Calculated properties

We ran DFT-HSE06 on Au2 Cs2 Si1 (C2/c) and found that its theoretical band-gap energy (incl. SOC) is 0.00 eV.
We ran DFT-r2SCAN on rhombohedral sulfur (R-3) (at a pressure of 1.5 GPa) and found that its orientationally averaged effective hole mass (harmonic average) is 2.375 m0.
When SrAuTeO6 (C2) is calculated with DFT-r2SCAN, the site-averaged Au spin moment (incl. induced contributions) is 1 μB.
We ran DFT-PBEsol on Nd3 Sr1 Te4 (Pm-3m) (wavelength: 633, thickness: 10) and found that its color coordinate b* is -18, its chroma C* is 18, its flat-surface solar absorptance is 53 %, its visible light transmittance of a film 10 nm thick is 76 %, its hyperbolic window width ΔE is 0.00 eV and its difference in reflectivity between polarization directions at a wavelength of 633 nm is 0 points.
We ran r²SCAN+rVV10 on Ba3 Te2 (R-3m) and found that its elastic modulus c11 is 34.6 GPa, its elastic modulus c12 is 10.9 GPa, its elastic modulus c13 is 14.3 GPa, its elastic modulus c33 is 38.8 GPa, its elastic modulus c44 is 8.4 GPa and its elastic modulus c14 is -3.4 GPa.
We ran r²SCAN+D3(BJ)-ATM on As1 Cd1 F6 Rb1 (P312) (remark: doubtful) and found that its average electron effective mass is 3.31 m0.
We ran r²SCAN+rVV10 on CeSb3S6 (P21/m) and found that its occupation n_3p per S atom is 4.6 and its mean energy of the filled sulfur 3p states measured from the valence band edge is -3.62 eV.
We ran DFT-r2SCAN on Pt2 Rh1 W2 (C2/m) and found that its closest Pt–Pt contact distance is 2.73 Å, its closest Rh–Rh contact distance is 2.73 Å and its closest W–W contact distance is 2.73 Å.
When Pd1 Rh1 Se3 (R-3) is calculated with DFT-r2SCAN, the Pd-4d N(EF) per eV per Pd atom is 0.66, the Rh-4d N(EF) per eV per Rh atom is 0.65 and the Se-4p N(EF) per eV per Se atom is 0.50.
When Au1 Ir5 Y6 (Immm) is calculated with DFT-r2SCAN, the avg. Bader charge (Y) is 1.70 e, the avg. Bader charge (Ir) is -1.77 e and the avg. Bader charge (Au) is -1.33 e.
When Ge1 Sr2 Zn3 (Fmmm) is calculated with DFT-r2SCAN, the Ge-site Vzz is -1.35 ×10²¹ V/m², the (Vxx − Vyy)/Vzz at the Ge site is 0.02, the absolute value of eQV_zz/h at the germanium nucleus is 6.42 MHz and the highest-frequency Ge NQR line is 1.07 MHz.
We ran DFT-r2SCAN on ordered MnCoNiIn0.5Al0.5 (P-4m2) and found that its shortest Mn–Co distance is 2.49 Å, its shortest Mn–Ni distance is 2.49 Å, its shortest Ni–Al distance is 2.49 Å and its shortest Co–In distance is 2.60 Å.
We ran DFT-r2SCAN on F2 O2 Sr2 (C2/m) and found that its root-mean-square displacement of Sr along one axis at 298 K is 0.083 Å, its root-mean-square displacement of O along one axis at 298 K is 0.100 Å and its root-mean-square displacement of F along one axis at 298 K is 0.107 Å.
When F8 Na2 Pu1 Th1 (I-4m2) is calculated with r²SCAN+U, the magnetic moment at the Th site is 0.07 μB and the magnetic moment at the Pu site is 5.16 μB.
We ran DFT-r2SCAN on InAlAs2(110) contacted by VIr3 and found that its interface energy per unit area is 1.07 J m-2.
When Fe(C4H4N8)(SCN)2·2H2O (P-1) is calculated with r²SCAN + SOC (remark: The undoped crystal's own electrons and holes change the coefficient by 10 μV/K or more up to 10¹⁹ per cm³ at 600 K and up to 10²⁰ at 900 K, and the second set's often at heavier doping and lower temperature too. Those values hang on the gap, and on giving electrons and holes the same relaxation time. r2SCAN usually makes a gap too narrow; The holes are so heavy that they may hop rather than move in bands, which the calculation assumes), the electrical conductivity per relaxation time σ/τ of the undoped material in its most conductive direction at 600 K is 0.018 ×10¹⁸ per Ω m s, the electrical conductivity per relaxation time σ/τ of the undoped material in its most conductive direction at 900 K is 0.17 ×10¹⁸ per Ω m s, the relaxation-time-normalized conductivity at 600 K (undoped, second-highest principal value) is 0.014 ×10¹⁸ per Ω m s, the relaxation-time-normalized conductivity at 900 K (undoped, second-highest principal value) is 0.14 ×10¹⁸ per Ω m s, the undoped electrical conductivity over relaxation time along the third principal axis at 600 K is 0.0047 ×10¹⁸ per Ω m s and the undoped electrical conductivity over relaxation time along the third principal axis at 900 K is 0.045 ×10¹⁸ per Ω m s.